Simulation summary

KCu4AsS4 [P21], Cu on K's site | r2SCAN with HSE06 band edges (remark: further charges may be stable) | emission width at 300 K (hole capture at charge -2): 0.30 eV